Crystal	Space group	Theory	Superconducting temperature at other mu star (0.10) [K]	Superconducting temperature at other mu star (0.16) [K]
tetragonal LiCu2P2	I4/mmm	r²SCAN	0.00	0.00
Sc5Bi4Te	I4/m	r²SCAN	0.00	0.00
trigonal LaMg2Sb2	P-3m1	PBEsol + SOC	0.15	0.00
tetragonal Hf3Si2	P4/mbm	r²SCAN	0.78	0.11
orthorhombic La3Mg2Ag3In	Amm2	r²SCAN	2.6	1.3
trigonal Ti6ON2	P-31m	r²SCAN	1.9	0.34
hexagonal CaPd2Al3	P6/mmm	r²SCAN	0.33	0.00
HfZr2N3	P-3m1	PBEsol + SOC	10	5.2
A15 V3Sb	-	r²SCAN	2.4	0.58
SrRh4As12	Im-3	r²SCAN	6.7	3.5
orthorhombic Ba3GaAlGe2	Imm2	r²SCAN	0.23	0.00
cubic AgAuZn2	Fm-3m	PBEsol + SOC	0.57	0.13
Mg3RhAu2In3	P-62m	PBEsol + SOC	0.24	0.00
rhombohedral Sc8As4PS3	R-3m	r²SCAN	0.00	0.00